PBEsol+D3(BJ) gives Cs2Al2P2S in C2/m (-2% biaxial strain in the (001) plane) an atomic volume of 25 Å3/atom.

r2SCAN meta-GGA gives ErPtSb in F-43m, #216 a Fröhlich polaron constant α of conduction electrons of 0.023, an electron polaron binding energy E_p of 0.41 meV, an electron polaron mass of 0.042 m_0, a hole–LO-phonon Fröhlich coupling α_h of 0.055, a stabilisation energy of the hole polaron of 0.95 meV and a hole-polaron mass m_pol of 0.23 m_0.